Q: What does r²SCAN+U give for NiCo3F8 in P1?
A: The shear modulus G is 19.2 GPa, the E-modulus is 53.4 GPa, the lateral contraction ratio ν is 0.39, the ρ is 3.94 g/cm^3, the modulus of hydrostatic compression is 82.6 GPa and the universal anisotropy index A^U is 3.9.

Task: estimate the r²SCAN result for Zr6RuO in P-1.
Answer: shear modulus G 65 GPa and E-modulus 168 GPa